Calculated properties

Formula; Space group; System; Functional; Cleavage energy E_cl [J/m2]
SnPtO4; C2/m; 2D sheet, 2 layers; HSE06+D3; 0.4
Ca2CdI6; C2/m; 2D sheet, 2 layers; rVV10; 0.3
germanium monophosphide; P-3m1; 2D sheet, 4 layers; rev-vdW-DF2; 0.4
cadmium dichloride; R-3m; 2D sheet, 5 layers; rev-vdW-DF2; 0.2
mercury diiodide; I41/amd; 2D sheet, 1 layer; r2SCAN+D3(BJ); 0.2
VSb3Se8; R-3m; 2D sheet, 2 layers; r2SCAN+D3(BJ); 0.3
C3NH5Br; P-1; 2D sheet, 1 layer; PET-OMat-S+D3(BJ) (machine-learned potential); 0.2
aluminium trichloride; R-3; 2D sheet, 1 layer; rVV10; 0.2
HfTeSe4; P2/m; 2D sheet, 1 layer; PET-OMAD-S+D3(BJ) (machine-learned potential); 0.6
P2WO8; P-3m1; 2D sheet, 1 layer; r2SCAN+rVV10; 0.9
TaMoReSe6; Cm; 2D sheet, 1 layer; PET-OMAD-S+D3(BJ) (machine-learned potential); 0.9